BaPt3Ga2 (space group P6/mmm) by r2SCAN -> real dielectric function ε_1(633 nm) -9.7, optical dielectric constant (imaginary part, 633 nm) 14
hexagonal CaNi2Ga9 (space group P6/mmm) by r2SCAN (remark: metallic, and in good metals electrons carry most of the heat) -> B/G 3.83, speed of sound (longitudinal) 4.08 km/s, transverse acoustic velocity 1.80 km/s, v_m 2.03 km/s, θ_D 234 K, minimum lattice thermal conductivity κ_min 0.64 W m-1 K-1
tetragonal TiHfCN (space group I-4m2) by MACE-MPA-0 (machine-learned potential) -> VRH shear modulus G 194.0 GPa, Hill Young's modulus E_H 470.3 GPa, elastic stiffness coefficient c11 568.6 GPa, elastic stiffness coefficient c12 133.5 GPa, elastic stiffness coefficient c13 125.5 GPa, elastic stiffness coefficient c33 545.0 GPa
monoclinic CuBeF5 (space group C2/c) by HSE06 -> theoretical electronic band gap 3.90 eV
monoclinic Sb2OSe2 (space group C2/m) by r2SCAN+rVV10 -> shear elastic modulus 19.8 GPa, Young's modulus E 48.6 GPa, transverse contraction ratio 0.23, density 5.80 g/cc, bulk modulus 26.7 GPa, A^U 3.1
triclinic CsNbSeS2 (space group P-1) by HSE06 -> theoretical minimum direct band gap 0.80 eV
BaSr3Sb2O (space group I4mm), electrons by HSE06+SOC -> thermoelectric power (TEP) at 600 K with doping of 1e+18 per cubic centimetre -428 uV/K, thermoelectric power (TEP) at 600 K with doping of 1e+19 per cubic centimetre -236 uV/K, thermoelectric power (TEP) at 600 K with doping of 1e+20 per cubic centimetre -87 uV/K
tetragonal ReAlSi (space group I4mm) by PBEsol -> volume per atom 13.5 Å3/atom
GdNbO4 (space group P2/c) by PBEsol -> density 7.029 g/cc, mean distance to the closest neighbouring atom 1.973 Å, a-axis length 5.136 Å, unit-cell parameter b 5.456 Å, c-axis lattice parameter 5.329 Å, β (conventional cell) 96.35 °
tetragonal Mn9Cu2Al5 (space group P4/mmm) by r2SCAN (remark: the magnetic order is undecided) -> largest atomic magnetic moment 3.74 μB, μ_0M_s 0.00 T, abs((N_↑ − N_↓)/(N_↑ + N_↓)) at E_F 0.00 %
Ba3Ca2O5 (space group P1) by r2SCAN -> magnetization M 0.00 Bohr magnetons per atom
CrPd8Pt2 (space group C2/m) by r2SCAN -> formation energy -0.08 eV per atom
rhombohedral Mo2Cr3Fe (space group R-3m) by HSE06 -> lowest ω_opt(Γ) (< 0 if imaginary) 103.7 cm-1
orthorhombic CsAgSe (space group Cmcm) by r2SCAN+rVV10 -> theoretical minimum direct band gap 2.18 eV
tetragonal SrCu2Sb2 (space group I4/mmm) by r2SCAN -> ⟨ε_2^inter⟩ (800–2500 nm) 20
orthorhombic La3AsS2 (space group Immm) by r2SCAN+rVV10 -> ε_2^inter(3 eV) 4.3, ε_2^inter(5 eV) 5.4